1. LiNiVF7 (space group C2, #5), element: Li: r2SCAN+U computed Eg of the Li-free host 0.36 eV